Calculated properties

crystal & symmetry & functional & result \\
\hline
orthorhombic Cs3RbOBr2 & #71 & AM05 & volume of the unit cell 554.1 Å³; number of atoms in the cell 14 \\
tetragonal LaCu4Sb3 & #123 & r2SCAN meta-GGA & volume of the unit cell 165.0 Å³; number of formula units Z 1 \\